According to r2SCAN+rVV10, triclinic Hg2AsF3 (P-1, triclinic) has a d_NN(As–F) of 1.74 angstrom and a nearest-neighbour spacing d(Hg–Hg) of 3.07 angstrom. At the r2SCAN+rVV10 level, Ca3SbTe (Cmce) shows a d_NN(Ca–Te) of 3.06 angstrom and a d_NN(Ca–Sb) of 3.18 angstrom. According to r2SCAN, cubic ScCoRuSn (F-43m, cubic) has a scandium 3d density of states at the Fermi energy per eV per scandium atom of 0.094, a cobalt 3d density of states at the Fermi energy per eV per cobalt atom of 0.25, a ruthenium 4d density of states at the Fermi energy per eV per ruthenium atom of 0.25, a tin 5s density of states at the Fermi energy per eV per tin atom of 0.004 and a tin 5p density of states at the Fermi energy per eV per tin atom of 0.084. At the HSE06 level, a 2D form of Zr6S3Se8Cl (far pair) (remark: doubtful: it includes the strain energy of another functional's geometry) shows a pair interaction energy E_int (negative values indicate attraction) of 0.139 eV. At the r2SCAN+rVV10 level, monoclinic La2MnScSe6 (P21/c, monoclinic) shows a shear modulus of 28.7 GPa, an elastic modulus (E) of 75.2 GPa, a Poisson's ratio σ of 0.31, a mass per unit volume of 5.73 g cm⁻³, a bulk modulus of 64.2 GPa and an elastic anisotropy (universal index) of 0.44. According to r2SCAN, hexagonal Sc5Ru3 (P63/mcm, hexagonal) has an interband imaginary permittivity ε″ at 0.5 eV of 44, an interband imaginary permittivity ε″ at 0.75 eV of 41, an interband imaginary permittivity ε″ at 1 eV of 45, an interband imaginary permittivity ε″ at 1.25 eV of 36, an interband imaginary permittivity ε″ at 1.5 eV of 25 and an interband imaginary permittivity ε″ at 2 eV of 28. At the PBEsol level, tetragonal Cu2ZnHfSe4 (I-42m, tetragonal) (remark: without LO-TO splitting) shows a highest phonon wavenumber at q = 0 (without LO–TO splitting) of 237 1/cm. According to r2SCAN, triclinic Na4Al3Si9O24Cl (P1, triclinic) has an Al 3p PDOS per atom integrated over occupied states of 0.7, a band center ε_3p − E_VBM of occupied Al states of -3.73 eV, a Si 3p PDOS per atom integrated over occupied states of 0.9, a band center ε_3p − E_VBM of occupied Si states of -4.88 eV, an O 2p PDOS per atom integrated over occupied states of 5.2 and a band center ε_2p − E_VBM of occupied O states of -3.00 eV. According to r2SCAN with HSE06's shift, (HfO2)0.88(MgO)0.12 glass (remark: a learned potential made the glass) has a calculated optical band gap E_g from the Tauc plot of 5.504 eV and a refractive index n at λ = 633 nm of 2.062. According to r2SCAN, orthorhombic CuAlSeS (I212121, orthorhombic) has a shear modulus of 35 GPa and an elastic modulus (E) of 90 GPa. According to BLYP, orthorhombic Co7AgCuSn3 (Imm2, orthorhombic) has an electronic DOS in a window of about ±0.4 eV centered on the Fermi energy of 1.165 states/eV per atom, a spin polarization near the Fermi level of -61.62 % and a largest atomic spin magnetic moment of 1.623 Bohr magnetons. According to LDA, tetragonal TiMoCu (P4/nmm, tetragonal) (-0.75% biaxial strain in the (100) plane) has a calculated bandgap of 0.0 eV. At the r2SCAN level, Na2Tl3RhF9 (P-3m1) shows an energy above the convex hull of 62 meV/atom, an atomization energy per atom of 3.65 eV/atom, a mass per unit volume of 6.49 g cm⁻³ and a DFT+SOC formation energy of -2.163 eV/atom. According to r2SCAN, orthorhombic ScNb2Ru5B2 (Cmmm, orthorhombic) has a d_NN(Ru–B) of 2.19 angstrom, a d_NN(Nb–Ru) of 2.63 angstrom, a d_NN(Sc–B) of 2.68 angstrom and a d_NN(Nb–B) of 2.72 angstrom. At the MACE-MPA-0+D3(BJ) (machine-learned potential) level, monoclinic Al4SiGe3P4 (Cm, monoclinic) (-1% biaxial strain in the (001) plane) shows a strain energy of 2.201 meV/atom and an average in-plane stress (σ_xx + σ_yy)/2 (tensile > 0) of -1.700 GPa. At the LDA (VWN) level, hexagonal Sc3In (P63/mmc, hexagonal) shows an electronic DOS in a window of about ±0.2 eV centered on the Fermi energy of 1.987 states/eV per atom.